Computed values

formula  symmetry  system  method  remark  result
Ca3Mg4Pd4  Immm, No. 71  -  r2SCAN  -  bandwidth of hyperbolic dispersion 0.00 eV; mean interband ε″ (800–2500 nm) 40
Tm2Cu2In  P4/mbm, No. 127  -  r2SCAN  -  ρ × λ (worst axis) 18.5 ×10⁻¹⁶ Ω m²
Mg8RhIn2  Immm  -  r2SCAN  -  CIELAB lightness L* 87; redness (a*) 1; color parameter b* -1; chroma C* 1
Tl4Y3InS8  R-3m, No. 166  -  r2SCAN+rVV10  -  number of electrons in occupied 6s states per Tl atom 1.9; thallium 6s band centre (filled states only, valence band top at zero) -4.63 eV; number of electrons in occupied 6p states per Tl atom 0.9; number of electrons in occupied 4d states per Y atom 1.7; number of electrons in occupied 5s states per In atom 0.9; indium 5s band centre (filled states only, valence band top at zero) -6.53 eV
TlMnPdCl6  P1, No. 1  -  r2SCAN+U+rVV10  -  saturation magnetization 0.19 T
BaSr3Ti2Ge2O12  P4/mmm, No. 123  -  r2SCAN+rVV10  -  magnetization M 0.00 μ_B/atom
bct Fe3B (101) surface  -  2 Fe termination above FeB  r2SCAN  -  work function φ 4.33 eV
TaON  C2/m  (010) surface, ending in TaON over TaON  r2SCAN  -  energy of filled surface states above the top of the valence band 0.65 eV; isotropic surface stress f (tensile positive) 3.0 N/m
La13Gd3O24  P1, No. 1  -  r2SCAN  -  elastic modulus c44 47.6 GPa; elastic modulus c55 41.8 GPa; elastic modulus c66 41.1 GPa; elastic modulus c14 -0.4 GPa; elastic modulus c15 -0.5 GPa; elastic modulus c16 -0.2 GPa
Sr2CuZn4Ga3  P-4m2  -  r2SCAN  -  optical reflectivity R at 450 nm 54 %; optical reflectivity R at 550 nm 64 %; optical reflectivity R at 633 nm 61 %; optical reflectivity R at 650 nm 61 %
SrCa2CuF8  P-1, No. 2  -  r2SCAN  -  electron band mass 25.00 m_0
Ba3ZnSi2  P21/c, No. 14  -  HSE06  -  formation energy per atom -0.36 eV per atom
Si0.684N0.316:H glass (21 at.% H, mass density 2.555 g cm⁻³)  -  -  r2SCAN+rVV10  a learned potential made the glass  electronic dielectric constant 9.89; static dielectric constant (electronic + ionic) 13.4
Ta2RuFe3  P63/mmc, No. 194  -  r2SCAN  -  calculated band-gap energy 0.00 eV
Fe3Ir4Ga  P4/mmm, No. 123  -  PBEsol  -  bulk modulus K 240 GPa
Ba6OSe3S2  C2/m, No. 12  p-type carriers  r2SCAN+SOC  -  peak τ-scaled power factor σS²/τ at 300 K 14 ×10¹⁰ W/(m K² s); peak τ-scaled power factor σS²/τ at 600 K 32 ×10¹⁰ W/(m K² s); peak τ-scaled power factor σS²/τ at 900 K 42 ×10¹⁰ W/(m K² s)